First-principles data

DFT-r2SCAN gives TaTiDyCaO4N2 (#7) (remark: 4f moments left out) a total magnetic moment of 0.00 μB/formula unit.
DFT-r2SCAN gives HfLaF7 (#14) a total magnetic moment of 0.00 μB/formula unit.
r2SCAN+rVV10 gives CoF3 (#227) a total magnetic moment of 1.0 μB/formula unit.
DFT-r2SCAN gives MgAg2GeTe4 (#121) a total magnetic moment of 0.00 μB/formula unit.